| Compound | Space group | Theory | C_abs/V of a small sphere in water (400–700 nm) [μm²/μm³] | C_abs/V of a small sphere in water (700–1350 nm) [μm²/μm³] |
|---|---|---|---|---|
| Y2FeB | R3m, no. 160 | r2SCAN+rVV10 | 21 | 5.3 |
| Hf2Cu2Al | P4/mbm, no. 127 | DFT-r2SCAN | 16 | 4.4 |
| L10 AgAu | P4/mmm | DFT-r2SCAN | 36 | 0.95 |
| CaLa3Sb4 | Pm-3m, no. 221 | r2SCAN+rVV10 | 12 | 9.8 |
| Ba2Pt3Zn6 | P-62m, no. 189 | DFT-r2SCAN | 21 | 5.1 |
| Zr2Ru5SiB2 | P4/mbm, no. 127 | DFT-r2SCAN | 7.8 | 4.6 |
| TiCo4Rh | F-43m, no. 216 | DFT-r2SCAN | 12 | 3.3 |
| La6As5F | C2/m, no. 12 | r2SCAN+rVV10 | 9.8 | 12 |
| TiFeCoNi | Pmmm | DFT-r2SCAN | 8.7 | 2.7 |
| Y3Ag3Zn2 | P-62m, no. 189 | DFT-r2SCAN | 24 | 7.1 |
| B2 ScPt | Pm-3m, no. 221 | DFT-r2SCAN | 33 | 5.3 |
| Ba2Pd3 | Cmce, no. 64 | DFT-r2SCAN | 14 | 5.1 |
| ordered Ba0.5Ca0.5Si2 | Pbam, no. 55 | DFT-r2SCAN | 19 | 8.6 |
| SrIn | Pmma, no. 51 | DFT-r2SCAN | 23 | 6.4 |
| SrAu11Sn | C2/m, no. 12 | DFT-r2SCAN | 25 | 3.4 |
| LaCu5Zn7 | Imm2, no. 44 | DFT-r2SCAN | 19 | 3.6 |
| Sc4Ni2RhZn | R-3m, no. 166 | DFT-r2SCAN | 21 | 8.5 |
| YbAg | Pm-3m | DFT-r2SCAN | 38 | 5.7 |
| YCrMnSi2 | I-4m2, no. 119 | DFT-r2SCAN | 12 | 4.2 |
| La2RuAu | Amm2, no. 38 | DFT-r2SCAN | 16 | 4.9 |
| BiRhTiO6 | P312 | DFT-r2SCAN | 8.6 | 18 |
| Y6GaSi2 | Immm, no. 71 | DFT-r2SCAN | 16 | 4.9 |
| ordered Ba0.5Sr0.5Sn2 | F-43m, no. 216 | DFT-r2SCAN | 22 | 2.6 |
| CaTiRh | P4/nmm, no. 129 | DFT-r2SCAN | 17 | 5.5 |